crystal & symmetry & case & theory & result & expt. \\
\hline
La3Ge & Pm-3m & - & PBEsol with the coupling to phonons & Sommerfeld constant γ 33.25 mJ/(mol K²) & - \\
LuMg$_{2}$TaN$_{4}$ & C2, no. 5 & - & r2SCAN & calculated lowest direct bandgap 1.66 eV & - \\
K$_{3}$VS$_{4}$ & I$\bar{4}$3m, no. 217 & - & r2SCAN & heat of formation -1.3 eV/atom & - \\
LiNO3 & R-3c & - & r2SCAN & modulus of rigidity 31.1 GPa; Young's modulus of elasticity 76 GPa & - \\
KTaO3 & Pm-3m & at 4 GPa & PBEsol & VRH Poisson's ratio 0.248; longitudinal sound velocity v$_{l}$ (polycrystalline) 7.491 km/s; shear sound speed (polycrystalline) 4.336 km/s; θ$_{D}$^el 617.9 K & KTaO3 (Pm-3m) at ambient pressure: Poisson's ratio = 0.27; KTaO3 (cubic perovskite, Pm-3m) at ambient pressure: Debye temperature = 594 K (from elastic constants) \\
NaAsSeS & Cc, no. 9 & - & HSE06 & calculated lowest direct bandgap 1.69 eV & - \\
Ba$_{2}$HfZrO$_{6}$ & P4/mmm, no. 123 & -2.4% equibiaxial strain in (110) & PBEsol & lowest optical phonon frequency at Γ (imaginary shown as negative) 75.35 cm^-1; mean clamped-ion dielectric constant 4.845; long-wavelength refractive index n$_{∞}$ averaged over polarisation directions 2.201 & - \\
TaPd$_{2}$ & Immm, no. 71 & - & PBEsol & shear sound speed (polycrystalline) 2.466 km/s; θ$_{D}$^el 332.0 K & - \\
Ga$_{3}$IrS$_{3}$ & Cm, no. 8 & - & r2SCAN+rVV10 & V/N 18 Å^3/atom & - \\
GaB$_{2}$P$_{3}$O$_{12}$ & I$\bar{4}$, no. 82 & - & r2SCAN & mass density 2.98 g/cm^3; decomposition energy ΔE$_{d}$ (compound minus competing phases) 27 meV/atom; cohesive energy (E$_{coh}$) 5.70 eV/atom & - \\
CaU$_{3}$N$_{6}$ & P$\bar{3}$m1, no. 164 & - & r2SCAN & mass density 10.27 g/cm^3; cohesive energy (E$_{coh}$) 6.29 eV/atom; density of states at the Fermi energy 0.31 per eV per atom & - \\
rocksalt ScAs & - & - & r2SCAN & bulk modulus 92 GPa & - \\
MgTiB$_{4}$ & Immm, no. 71 & - & r2SCAN & maximum zone-center phonon frequency without the nonanalytic correction 840 cm^-1; frequency of the lowest-lying optical mode 260 cm^-1; r.m.s. frequency √⟨ω²⟩ of the vibrational modes 539 cm^-1 & - \\
Li$_{2}$MnO$_{2}$ & Immm, no. 71 & - & r2SCAN & site magnetic moment (max.) 2.58 Bohr magnetons; μ_0M_s 0.00 T; energy change from FM to the most stable non-FM ordering -64.7 meV per magnetic atom & - \\
Sn$_{3}$SeS$_{2}$O$_{3}$ & - & two-dimensional crystal & PBE & mixing enthalpy ΔH$_{mix}$ with respect to Sn$_{3}$Se$_{4}$S$_{2}$ and Sn$_{3}$S$_{2}$O$_{4}$ in the same 2D structure 38.71 meV/atom & - \\
Zr$_{5}$Al$_{4}$ & P6$_{3}$/mcm, no. 193 & - & r2SCAN & V/N 20 Å^3/atom & - \\
LaIrSi$_{3}$ & I4mm, no. 107 & (001) biaxial strain, ε$_{∥}$ = +2%, ε$_{⊥}$ = 0 & PET-OMat-S (machine-learned potential) & energy difference ΔE with respect to the unstrained lattice 11.32 meV/atom; average in-plane stress (tensile positive) 4.693 GPa & - \\
NaSiH$_{3}$ & R3m, no. 160 & - & r2SCAN & mass density 1.24 g/cm^3; cohesive energy (E$_{coh}$) 2.60 eV/atom & - \\
AlAs & - & +4.5% [001] uniaxial strain & LDA & calculated minimum direct band gap 1.818 eV & unstrained AlAs (zincblende, F-43m): smallest direct gap = 3.03 eV (300 K, excitonic gap, high impurity content, photoluminescence) \\
Ti$_{2}$SnC MAX phase & - & - & PBEsol & temperature coefficient of the phonon-limited resistivity at room temperature 0.42 % per K & - \\
ZrO$_{2}$ & P4$_{2}$/mnm, no. 136 & temperature: 600 & Boltzmann equation in PET-MAD (on a structure that the potential relaxed and DFT didn't) & phonon mean free path at 50% cumulative lattice thermal conductivity at 600 K (BTE, machine-learning potential) 9.3 nm & - \\
Ca$_{2}$CdN$_{2}$ & I4/mmm, no. 139 & - & r2SCAN & V/N 17 Å^3/atom & - \\
Zr$_{5}$ZnSb$_{3}$ & P6$_{3}$/mcm, no. 193 & - & r2SCAN+rVV10 & mass density 7.88 g/cm^3; decomposition energy ΔE$_{d}$ (compound minus competing phases) -107 meV/atom; cohesive energy (E$_{coh}$) 5.28 eV/atom; density of states at the Fermi energy 0.42 per eV per atom & - \\
Rb$_{3}$Bi$_{2}$Br$_{9}$ & P$\bar{3}$m1, no. 164 & - & r2SCAN+rVV10 & total magnetic moment per atom 0.0 Bohr magnetons per atom & - \\